Computed values

Lu2HfIr3Co3In3 (Imm2) was studied in PBEsol+DMFT (remark: not the ground state), where its electronic specific heat coefficient C_el/T equals 61.19 mJ/(mol K²).
W2VTe4Se2 (P3m1) was studied in PBEsol+DMFT, where its electronic specific heat coefficient C_el/T equals 20.997 mJ/(mol K²).
Within PBEsol+DMFT, the (1 0 0) surface of Nb4CrN5 (I4/m) (t_film = 13.7 Å) is found to have an electronic specific heat coefficient C_el/T of 23.76 mJ/(mol K²).
SrPtNi (Imma) was studied in PBEsol+DMFT, where its electronic specific heat coefficient C_el/T equals 10.137 mJ/(mol K²).
Within PBEsol+DMFT, TaNi3 (Pmmn) (+1% uniaxial strain along [100]) is found to have an electronic specific heat coefficient C_el/T of 6.668 mJ/(mol K²).
Within PBEsol+DMFT, Pd3InC (Pm-3m) is found to have an electronic specific heat coefficient C_el/T of 4.285 mJ/(mol K²).
A15 V3Co was studied in PBEsol+DMFT, where its electronic specific heat coefficient C_el/T equals 8.424 mJ/(mol K²).
Ti3S2Se4 (P-3m1) was studied in PBEsol+DMFT, where its electronic specific heat coefficient C_el/T equals 4.518 mJ/(mol K²).
Within PBEsol+DMFT, Co2Ag (I4/mcm) (on the lattice of Co2Cu) is found to have an electronic specific heat coefficient C_el/T of 72.93 mJ/(mol K²).
Mg3CuS3Se (Cm) (on the lattice of Mg3CdS3Se) was studied in PBEsol+DMFT, where its electronic specific heat coefficient C_el/T equals 13.600 mJ/(mol K²).
CsCl-type cobalt monosilicide (CoSi) (Pm-3m) (under +4.5% shear between [001] and [110]) was studied in PBEsol+DMFT, where its electronic specific heat coefficient C_el/T equals 6.588 mJ/(mol K²). Measurements on unstrained CoSi (P213) find a Sommerfeld coefficient of 1.3 mJ/(mol K²).
ZrVCu2Ge4 (P4mm) was studied in PBEsol+DMFT, where its electronic specific heat coefficient C_el/T equals 6.216 mJ/(mol K²).
Within PBEsol+DMFT, SrPbCu2O2Se2 (P3m1) is found to have an electronic specific heat coefficient C_el/T of 12.056 mJ/(mol K²).
Within PBEsol+DMFT, Ru2Pt (Immm) is found to have an electronic specific heat coefficient C_el/T of 6.702 mJ/(mol K²).
Within PBEsol+DMFT, Hf6CoSe2 (P-62m) (uniaxial strain ∥ [1-100]: +0.8%) is found to have an electronic specific heat coefficient C_el/T of 11.268 mJ/(mol K²).
Ti2GeN (R-3m) was studied in PBEsol+DMFT, where its electronic specific heat coefficient C_el/T equals 6.572 mJ/(mol K²).
Within PBEsol+DMFT, Zr2PtNi (Amm2) is found to have an electronic specific heat coefficient C_el/T of 5.404 mJ/(mol K²).
Within PBEsol+DMFT, V2Si (I4/mmm) is found to have an electronic specific heat coefficient C_el/T of 5.160 mJ/(mol K²).
Within PBEsol+DMFT, CrNi5 (P4/mmm) is found to have an electronic specific heat coefficient C_el/T of 58.668 mJ/(mol K²).
CuSnSeS2 (C2/m) (keeping the PdSnSeS2 lattice) was studied in PBEsol+DMFT, where its electronic specific heat coefficient C_el/T equals 5.305 mJ/(mol K²).
Ni2Ge (dinickel germanide) (P63/mmc) was studied in PBEsol+DMFT, where its electronic specific heat coefficient C_el/T equals 5.508 mJ/(mol K²).
Within PBEsol+DMFT, the (1 1 0) surface of MgTiZn2 (Fm-3m) (t_film = 4.5 Å) is found to have an electronic specific heat coefficient C_el/T of 14.656 mJ/(mol K²).
Within PBEsol+DMFT, the (1 1 0) surface of LiNbFeSn (F-43m) (t_film = 8.6 Å) is found to have an electronic specific heat coefficient C_el/T of 22.376 mJ/(mol K²).
Ni3GeSe4 (Amm2) was studied in PBEsol+DMFT, where its electronic specific heat coefficient C_el/T equals 28.728 mJ/(mol K²).